Calculated properties

Within r2SCAN meta-GGA, Pd2ZrIn in Fm-3m is found to have a heat capacity at constant volume (50 K) of 47.6 J/(mol K), a heat capacity at constant volume (100 K) of 78.8 J/(mol K), a heat capacity at constant volume (200 K) of 93.6 J/(mol K), a heat capacity at constant volume (298 K) of 96.8 J/(mol K), a heat capacity at constant volume (600 K) of 99.2 J/(mol K) and a heat capacity at constant volume (1000 K) of 99.6 J/(mol K).
Within r2SCAN meta-GGA, NZnZr6 in P-1, no. 2 is found to have an energy above the hull (EAH) of 113 meV/atom, an E_coh of 5.57 eV per atom, a total DOS at the Fermi energy of 0.78 per eV per atom, an unenhanced Sommerfeld coefficient γ of 14.72 mJ/(mol K²) and a mass density of 6.59 g/cm^3.
FePZr2 in P21/m, no. 11 was studied in r2SCAN meta-GGA, where its energy above the hull (EAH) equals 124 meV/atom, its E_coh equals 5.68 eV per atom, its total DOS at the Fermi energy equals 0.52 per eV per atom, its unenhanced Sommerfeld coefficient γ equals 4.88 mJ/(mol K²) and its mass density equals 6.52 g/cm^3.
Rh4CuGe2 in R-3m was studied in r2SCAN meta-GGA, where its energy above the hull (EAH) equals 15 meV/atom, its E_coh equals 5.18 eV per atom, its total DOS at the Fermi energy equals 0.45 per eV per atom, its unenhanced Sommerfeld coefficient γ equals 7.42 mJ/(mol K²) and its mass density equals 10.42 g/cm^3.
amorphous Ta87Zr13 oxide was studied in r2SCAN+rVV10 (remark: a learned potential made the glass), where its S_vib(300 K) equals 2.44 k_B per atom and its zero-point vibrational energy equals 71.3 meV/atom.
MnO6Se2 in P21/c, no. 14 was studied in r2SCAN+U, where its heat capacity at constant volume (50 K) equals 25.2 J/(mol K), its heat capacity at constant volume (100 K) equals 64.8 J/(mol K), its heat capacity at constant volume (200 K) equals 125.1 J/(mol K), its heat capacity at constant volume (298 K) equals 162.0 J/(mol K), its heat capacity at constant volume (600 K) equals 204.3 J/(mol K) and its heat capacity at constant volume (1000 K) equals 216.9 J/(mol K).
Within r2SCAN meta-GGA, Cs3N11P6 in P4132, no. 213 is found to have a S_vib(50 K) of 44 J/(mol K), a S_vib(100 K) of 108 J/(mol K), a S_vib(200 K) of 224 J/(mol K), a S_vib(298 K) of 326 J/(mol K), a S_vib(600 K) of 580 J/(mol K) and a S_vib(1000 K) of 806 J/(mol K).
Within r2SCAN meta-GGA, As2Pd3 in Ibam, no. 72 is found to have an energy above the hull (EAH) of 17 meV/atom, an E_coh of 3.96 eV per atom, a total DOS at the Fermi energy of 0.38 per eV per atom, an unenhanced Sommerfeld coefficient γ of 4.50 mJ/(mol K²) and a mass density of 9.33 g/cm^3.
B6Co21Ga2 in Fm-3m, no. 225 (pressure: 2 GPa) was studied in PBEsol+DMFT, where its linear specific heat coefficient γ equals 216.19 mJ/(mol K²).
S4Sc5Si in I4/m, no. 87 was studied in r2SCAN meta-GGA, where its heat capacity at constant volume (50 K) equals 33 J/(mol K), its heat capacity at constant volume (100 K) equals 114 J/(mol K), its heat capacity at constant volume (200 K) equals 197 J/(mol K), its heat capacity at constant volume (298 K) equals 223 J/(mol K), its heat capacity at constant volume (600 K) equals 242 J/(mol K) and its heat capacity at constant volume (1000 K) equals 247 J/(mol K).
Within r2SCAN meta-GGA, sillenite Bi12O20Zn is found to have an energy above the hull (EAH) of 58 meV/atom, an E_coh of 3.81 eV per atom, a total DOS at the Fermi energy of 0.52 per eV per atom, an unenhanced Sommerfeld coefficient γ of 40.6 mJ/(mol K²), a mass density of 9.35 g/cm^3 and a formation energy with SOC of -1.061 eV per atom.
Within PBEsol+DMFT, ordered Hf0.25Zr0.25Ti0.5N in I4/mmm, no. 139 is found to have a linear specific heat coefficient γ of 2.262 mJ/(mol K²).
Rh4Pt in R-3m was studied in PBEsol+DMFT, where its linear specific heat coefficient γ equals 18.080 mJ/(mol K²).
NbRu in P4/mmm, no. 123 was studied in r2SCAN meta-GGA, where its energy above the hull (EAH) equals 80 meV/atom, its E_coh equals 6.59 eV per atom, its total DOS at the Fermi energy equals 1.12 per eV per atom, its unenhanced Sommerfeld coefficient γ equals 5.26 mJ/(mol K²) and its mass density equals 10.21 g/cm^3.
Within r2SCAN+rVV10, Mn2PuSe6Tl3 in C2/m, no. 12 is found to have an energy above the hull (EAH) of 19 meV/atom, an E_coh of 3.72 eV per atom, a total DOS at the Fermi energy of 0.33 per eV per atom, an unenhanced Sommerfeld coefficient γ of 9.4 mJ/(mol K²), a mass density of 7.81 g/cm^3 and a formation energy with SOC of -0.865 eV per atom.
EuNpO4 in R-3m, no. 166 was studied in r2SCAN+U, where its energy above the hull (EAH) equals 0.0 meV/atom, its total DOS at the Fermi energy equals 0.21 per eV per atom, its unenhanced Sommerfeld coefficient γ equals 3.00 mJ/(mol K²), its mass density equals 9.56 g/cm^3 and its density of states at the Fermi energy including spin-orbit interaction equals 0.26 per eV per atom.
CoGaV in P63/mmc, no. 194 was studied in r2SCAN meta-GGA, where its energy above the hull (EAH) equals 113 meV/atom, its E_coh equals 4.28 eV per atom, its total DOS at the Fermi energy equals 0.60 per eV per atom, its unenhanced Sommerfeld coefficient γ equals 4.20 mJ/(mol K²) and its mass density equals 8.14 g/cm^3.
amorphous Si62B27Ca11 oxynitride with 19% N was studied in r2SCAN+rVV10 (remark: a learned potential made the glass), where its S_vib(300 K) equals 1.64 k_B per atom and its zero-point vibrational energy equals 109 meV/atom.
Ga2PdZr in Pnma, no. 62 was studied in r2SCAN meta-GGA, where its energy above the hull (EAH) equals 0.0 meV/atom, its E_coh equals 4.60 eV per atom, its total DOS at the Fermi energy equals 0.14 per eV per atom, its unenhanced Sommerfeld coefficient γ equals 1.32 mJ/(mol K²) and its mass density equals 8.40 g/cm^3.
Within r2SCAN meta-GGA, Ca13Mg2 in P-1 is found to have an energy above the hull (EAH) of 31 meV/atom, an E_coh of 2.03 eV per atom, a total DOS at the Fermi energy of 1.13 per eV per atom, an unenhanced Sommerfeld coefficient γ of 39.9 mJ/(mol K²) and a mass density of 1.57 g/cm^3.
Within r2SCAN meta-GGA, CrNb2Te4 in C2/m, no. 12 is found to have an energy above the hull (EAH) of 15 meV/atom, an E_coh of 4.14 eV per atom, a total DOS at the Fermi energy of 0.30 per eV per atom, an unenhanced Sommerfeld coefficient γ of 4.97 mJ/(mol K²), a mass density of 7.26 g/cm^3 and a formation energy with SOC of -0.504 eV per atom.
MnPS3 in P-31m, no. 162 was studied in r2SCAN+rVV10, where its heat capacity at constant volume (50 K) equals 24.0 J/(mol K), its heat capacity at constant volume (100 K) equals 58.5 J/(mol K), its heat capacity at constant volume (200 K) equals 92.5 J/(mol K), its heat capacity at constant volume (298 K) equals 106.5 J/(mol K), its heat capacity at constant volume (600 K) equals 119.5 J/(mol K) and its heat capacity at constant volume (1000 K) equals 122.5 J/(mol K).
Within PBEsol+DMFT, MoSe4Sn in Cm, no. 8 (pressure: 8 GPa) is found to have a linear specific heat coefficient γ of 5.004 mJ/(mol K²).
GaPdY4 in C2/c, no. 15 was studied in r2SCAN meta-GGA, where its energy above the hull (EAH) equals 95 meV/atom, its E_coh equals 4.40 eV per atom, its total DOS at the Fermi energy equals 0.93 per eV per atom, its unenhanced Sommerfeld coefficient γ equals 13.20 mJ/(mol K²) and its mass density equals 5.45 g/cm^3.